Simulation summary

high-pressure orthorhombic iron tetraphosphide / DFT-r2SCAN / refractive index for light polarized along the a axis: 4.234 / refractive index for light polarized along the b axis: 4.029 / n (E ∥ c): 4.193
YFeIrO6 (space group P-31c) / DFT-HSE06 / calculated energy band gap: 1.28 eV
TiNb5W2Al4 (space group I4mm) / DFT-r2SCAN / average volume per atom: 16.6 A^3/atom
HfYCa2P4 (space group P2/m) / DFT-r2SCAN / Y 4d orbital occupancy per atom: 2.0 / Hf 5d orbital occupancy per atom: 2.7 / P 3p orbital occupancy per atom: 4.2 / P 3p-band center vs. EF (occupied states): -1.65 eV
BiMgBaSb (space group I4/mmm) / r2SCAN+rVV10 / Mg NQCC (absolute value): 0.566 MHz / max. NQR freq. (Mg): 0.170 MHz / electric field gradient Vzz at Bi: -121 ×10²¹ V/m² / Bi NQCC (absolute value): 1234 MHz / max. NQR freq. (Bi): 204 MHz
CrO2Cl2 (space group P2_1) / r2SCAN+rVV10 / effective hole mass parallel to b: 4.0 m_0 / mh at 4° to the (100) plane normal: 17 m_0 / mh* (4° from c): 30 m_0
Ag(001)/TaN-terminated TaN(11−21) (ε-TaN structure) interface / r2SCAN+rVV10 / interfacial cleavage energy: 2.02 J/m2 / work of adhesion (limited to the metal's work of cohesion): 2.02 J/m2 / equilibrium wetting angle θeq: 56.1 degrees / interface spacing: 2.17 Å
YInO3 (yttrium indium oxide) (space group Pnma), +3% isotropic strain within the (001) plane / CHGNet 0.3.0+D3(BJ) (machine-learned potential) / minimum optical phonon frequency ω_min at the Γ point (imaginary modes negative): 82.91 cm⁻¹
ordered Hf0.5Zr0.5B2 (space group P6/mmm), (1+1) SL / DFT-r2SCAN / incompressibility: 250 GPa
GaRu4Zr3 (space group R-3m), neutral Ru_{Zr} center (8-fold site), 32-atom cell, μi = μi(pure element) / DFT-PBEsol / energy of formation: 2.94 eV
Ti2Sr5N6 (space group C2/c) / DFT-r2SCAN / incompressibility: 72 GPa
WMnP (space group P21/m) / DFT-r2SCAN / average volume per atom: 12.6 A^3/atom